First-principles data

Compound & Space group & Theory & Result \\
\hline
Sr₃AsCl₃ & Pm3̄m, no. 221 & HSEsol & unit cell volume 219.0 Å³; number of formula units Z 1 \\
MgRhNi₂C & P4/mmm, no. 123 & r²SCAN & unit cell volume (Z = 1) 58.01 Å³ \\
ZnCuSi2 & Pmn21 & PBEsol & unit cell volume 117.0 Å³; number of atoms in the cell 8 \\
SrHfO₃ (strontium hafnium oxide) & P4/mbm, no. 127 & SevenNet-l3i5 (machine-learned potential) & unit cell volume (Z = 2) 139.5 Å³; volume per atom 13.95 Å³ \\